First-principles data

rutile-type silicon dioxide (SiO2) / PET-OMAD-S (machine-learned potential) / lowest ω_opt(Γ) (< 0 if imaginary): 187.3 1/cm / isotropically averaged linear thermal expansion coefficient (TEC) at 300 K: 4.436 10⁻⁶/K / CTE perpendicular to c at 300 K: 6.110 10⁻⁶/K / linear thermal expansivity along c at 300 K: 1.088 10⁻⁶/K / mean Gruneisen parameter ⟨γ⟩ (300 K): 1.222 / constant-pressure heat capacity at 300 K: 42.84 J/(mol K) [experimental value: linear thermal expansion coefficient = 8 10⁻⁶/K (stishovite, along a, 291 to 773 K), linear thermal expansion coefficient = 4.1 10⁻⁶/K (stishovite, along c, 298 to 673 K), Grüneisen parameter = 1.2 (stishovite), heat capacity = 42.99 J/(mol K) (stishovite, 298 K)]